Simulation summary

Within DFT-r2SCAN, LiSc32N32 (space group P-43m) (non-spin-polarized) is found to have a mass per unit volume of 4.28 g/cc, a cohesion energy of 6.47 eV per atom and a DOS at the Fermi level of 0.056 per eV per atom.

Within DFT-r2SCAN, TiNbN2 (space group P4/mmm) is found to have a mass per unit volume of 6.90 g/cc, an energy above the convex hull of competing phases of 119 meV atom⁻¹, a cohesion energy of 6.69 eV per atom and a DOS at the Fermi level of 0.44 per eV per atom.